At the PBEsol level, RbS2 (space group I4/mmm) shows a volume of the unit cell (6 atoms) of 174.5 Å³.
According to PET-MAD-S 1.6 (machine-learned potential), Sc2BiS (space group C2/m) has a unit cell volume of 173.6 Å³, a number of formula units Z of 2 and a volume per atom of 21.70 Å³.
According to r²SCAN, tetragonal NbMo2Ga intermetallic (space group No. 131) has a volume of the conventional unit cell (Z = 2) of 125.8 Å³ and a volume per atom of 15.73 Å³.
At the LDA level, hexagonal Sc4InC2S (space group No. 187) shows a volume of the conventional unit cell of 129.1 Å³ and a number of atoms in the cell of 8.
At the PBEsol level, Cr5Mn (space group Cmmm) shows a unit cell volume (Z = 2) of 132.5 Å³.
According to PBEsol, triclinic Cu2InAlSe3S (space group No. 1) has a unit cell volume of 174.0 Å³ and a number of formula units Z of 1.
At the PBEsol level, HfZrMn4 (space group P63mc) shows a unit cell volume of 163.8 Å³ and a number of formula units Z of 2.
At the r²SCAN level, tetragonal KPd4Se2Br4 (space group No. 111) shows a unit cell volume of 294.2 Å³ and a number of formula units Z of 1.
At the r²SCAN level, CuIr2O5 (space group P63/mmc) shows a unit cell volume of 179.5 Å³, a number of atoms in the cell of 16 and a volume per atom of 11.22 Å³.
At the r²SCAN level, rhombohedral sodium scandium zirconium sulfide (Na3Sc8Zr3S16) (space group No. 160) shows a cell volume (hexagonal axes) of 1809 Å³, a number of atoms in the cell of 90 and a volume per atom of 20.10 Å³.
According to PET-MAD-S 1.6 (machine-learned potential), β-beryllium monoxide has a unit cell volume (8 atoms) of 56.75 Å³ and a volume per atom of 7.093 Å³.
At the r2SCAN+rVV10 level, senarmontite (antimony sesquioxide) shows a cell volume V of 1366 Å³, a number of atoms in the cell of 80 and a volume per atom of 17.08 Å³.
According to r²SCAN, fluorite-type LaH2 (space group Fm-3m) has a conventional cell volume (Z = 4) of 181.9 Å³ and a volume per atom of 15.16 Å³.
According to r²SCAN, rhombohedral Li2OsGa2 intermetallic (space group No. 166) has a unit cell volume (hexagonal axes) of 212.4 Å³ and a number of atoms in the cell of 15.
At the r²SCAN level, tetragonal BaRhSn3 intermetallic (space group No. 107) shows a cell volume of 266.1 Å³, a number of atoms in the cell of 10 and a volume per atom of 26.61 Å³.
At the PET-MAD-S 1.6 (machine-learned potential) level, cubic Mg2AgCd intermetallic (space group No. 225) shows a unit cell volume (16 atoms) of 304.9 Å³.
At the r²SCAN level, monoclinic calcium magnesium cobalt oxide (CaMgCo2O6) (space group No. 15) shows a volume of the unit cell (Z = 4) of 478.8 Å³.
According to MACE-MPA-0+D3(BJ) (machine-learned potential), rhombohedral scandium yttrium oxide (ScYO3) (space group No. 161) has a cell volume (hexagonal axes, Z = 6) of 388.0 Å³.
According to r²SCAN, tetragonal Hf2TaAgCd intermetallic (space group No. 107) has a cell volume of 197.2 Å³ and a number of formula units Z of 2.
According to PBE+D3(BJ), monoclinic titanium tin selenide (TiSn3Se8) (space group No. 10) has a cell volume of 292.2 Å³, a number of formula units Z of 1 and a volume per atom of 24.35 Å³.
At the r²SCAN level, C15b LaMgNi4 shows a volume of the conventional unit cell of 355.0 Å³ and a number of formula units Z of 4.
According to r²SCAN, tetragonal LaGdPt2Bi2 intermetallic (space group No. 115) has a unit cell volume of 160.3 Å³, a number of atoms in the cell of 6 and a volume per atom of 26.72 Å³.
At the r²SCAN level, Cd2UO5 (space group C2/c) shows a cell volume V (32 atoms) of 468.5 Å³.
At the r2SCAN+rVV10 level, GaRh3Se5 (space group Pmn21) shows a unit cell volume of 332.8 Å³ and a number of formula units Z of 2.
At the r²SCAN level, LiP2 (space group C2/m) shows a unit cell volume (Z = 4) of 237.8 Å³.
According to PBEsol, monoclinic LiC2N2Br (space group No. 12) has a unit cell volume (Z = 2) of 193.8 Å³.
At the PBEsol level, rhombohedral potassium tantalum niobium oxide (K2TaNbO6) (space group No. 160) shows a conventional cell volume (hexagonal axes, 30 atoms) of 381.9 Å³.
At the r²SCAN level, monoclinic Ca4Bi4O8IBr3 (space group No. 8) shows a volume of the unit cell of 817.5 Å³, a number of formula units Z of 2 and a volume per atom of 20.44 Å³.
According to PBE, ZrNb2 (space group Fmmm) has a cell volume V of 235.3 Å³ and a number of formula units Z of 4.
At the HSE06 level, trigonal indium aluminum phosphide (InAl5P6) (space group No. 156) shows a volume of the conventional unit cell (Z = 1) of 255.3 Å³.
At the r2SCAN+U level, triclinic LiCrHP2O7 (space group No. 2) shows a unit cell volume (Z = 2) of 264.2 Å³.
At the PBEsol level, rhombohedral magnesium zinc selenide (Mg3Zn4Se7) (space group No. 160) shows a unit cell volume (hexagonal axes) of 1004 Å³ and a number of atoms in the cell of 42.